compound & symmetry & case & functional & result \\
\hline
TlCu4S3 & P4/mmm, tetragonal & (001)-oriented surface & DFT (r2SCAN) & WF 3.61 eV \\
AgCu2PS4 & Pmn2_1, orthorhombic & - & DFT (r2SCAN) & band center ε_3p − E_VBM of occupied S states -4.30 eV \\